DFT results

Within rev-vdW-DF2, L12 LuPd3 is found to have a volume of the unit cell (4 atoms) of 66.64 Å³.
CsAg2RhCl6 (cesium silver rhodium chloride) in R-3, No. 148 was studied in r2SCAN, where its unit-cell volume (hexagonal axes) equals 918.0 Å³ and its number of atoms in the cell equals 30.
Rb2CuTi2F12 (rubidium copper titanium fluoride) in P2_1, No. 4 was studied in r²SCAN+U, where its unit cell volume (34 atoms) equals 502.9 Å³.
Li4RuCo3O8 (lithium ruthenium cobalt oxide) in R-3m, No. 166 was studied in CHGNet 0.3.0 (machine-learned potential), where its unit cell volume (hexagonal axes) equals 413.4 Å³ and its number of formula units Z equals 3.
GaAl3As3P in Pmm2, No. 25 was studied in PET-MAD-S 1.6 (machine-learned potential), where its volume of the unit cell equals 178.3 Å³, its number of formula units Z equals 1 and its volume per atom equals 22.29 Å³.
Within AM05, indium nitride (InN) is found to have a cell volume V of 62.33 Å³ and a number of formula units Z of 2.
CuNi3 in Fmmm was studied in r2SCAN, where its volume of the conventional unit cell equals 171.4 Å³, its number of atoms in the cell equals 16 and its volume per atom equals 10.71 Å³.
GdScO3 in P63/mmc was studied in r2SCAN, where its cell volume V (Z = 2) equals 139.5 Å³ and its volume per atom equals 13.95 Å³.
MgBeO2 (magnesium beryllium oxide) in P3m1, No. 156 was studied in SevenNet-0 (machine-learned potential), where its conventional cell volume (Z = 1) equals 38.15 Å³.
Within AM05, Rb4MoS4 in P-43m is found to have a volume of the conventional unit cell (9 atoms) of 304.0 Å³.
ScPdAg2 intermetallic in F-43m, No. 216 was studied in r2SCAN, where its unit cell volume equals 279.5 Å³ and its number of atoms in the cell equals 16.
Within r2SCAN, Li4TlSbO6 in C2, No. 5 is found to have a conventional cell volume of 251.8 Å³ and a number of atoms in the cell of 24.
Within PBEsol, HgZn2S2Se in R3m is found to have a volume of the unit cell (hexagonal axes) of 397.7 Å³ and a number of atoms in the cell of 18.
Within PET-OMat-S (machine-learned potential), In5Bi in R-3m (remark: doubtful: it relaxed to a cell whose proportions differ from the given one's by over 8%) is found to have a unit-cell volume (hexagonal axes, Z = 3) of 587.0 Å³.
Zr6AuBi2 in P-62m was studied in r2SCAN, where its conventional cell volume (9 atoms) equals 207.8 Å³.
cesium (Cs) in Im-3m, No. 229 was studied in LAK, where its unit cell volume (2 atoms) equals 233.4 Å³.
PdCu4Ag2In2 intermetallic in C2/m, No. 12 was studied in r2SCAN, where its volume of the conventional unit cell equals 274.8 Å³ and its number of atoms in the cell equals 18.
cubic cesium calcium bromide was studied in PBE, where its unit cell volume equals 191.8 Å³ and its number of atoms in the cell equals 5.
Within PBEsol, Ti7C3N4 in I4mm is found to have a unit-cell volume (28 atoms) of 267.4 Å³ and a volume per atom of 9.552 Å³.
Au2ZnAl in P4mm was studied in r2SCAN, where its unit cell volume equals 65.60 Å³ and its number of atoms in the cell equals 4.
SmGdO2Se in P3m1 was studied in r2SCAN, where its cell volume equals 91.65 Å³ and its number of formula units Z equals 1.
Within GFN1-xTB (tight binding), TaSi4C3Ge2 in Cm (remark: doubtful: it relaxed to a cell whose proportions differ from the given one's by over 8%) is found to have a cell volume of 295.0 Å³ and a number of atoms in the cell of 20.
Within SevenNet-0 (machine-learned potential), Hf6TiC7 (hafnium titanium carbide) in R-3m, No. 166 is found to have a cell volume V (hexagonal axes) of 514.6 Å³ and a number of atoms in the cell of 42.
Zr3Ge3N8 in Imm2, No. 44 was studied in MACE-MPA-0+D3(BJ) (machine-learned potential), where its unit cell volume (Z = 2) equals 339.4 Å³.